DFT results

When Nb2BaF12 (P1, no. 1) is calculated with r2SCAN (remark: signs depend on the cell's orientation), the linear electro-optic coefficient r43 is 0.66 pm/V, the linear electro-optic coefficient r21 is 0.53 pm/V, the linear electro-optic coefficient r13 is -0.48 pm/V, the linear electro-optic coefficient r23 is 0.46 pm/V, the linear electro-optic coefficient r52 is -0.41 pm/V and the linear electro-optic coefficient r33 is 0.40 pm/V.

We ran r2SCAN on Sn2Be2As3P (C2, no. 5) (remark: signs depend on the cell's orientation) and found that its linear electro-optic coefficient r61 is -0.98 pm/V, its linear electro-optic coefficient r43 is 0.86 pm/V, its linear electro-optic coefficient r41 is 0.84 pm/V, its linear electro-optic coefficient r32 is 0.70 pm/V, its linear electro-optic coefficient r12 is -0.69 pm/V and its linear electro-optic coefficient r52 is 0.43 pm/V.

We ran r2SCAN on SrCaAl2Si2N6 (P1) (remark: signs depend on the cell's orientation) and found that its linear electro-optic coefficient r61 is -0.20 pm/V, its linear electro-optic coefficient r22 is -0.19 pm/V, its linear electro-optic coefficient r42 is -0.18 pm/V, its linear electro-optic coefficient r21 is 0.17 pm/V, its linear electro-optic coefficient r32 is 0.13 pm/V and its linear electro-optic coefficient r43 is 0.07 pm/V.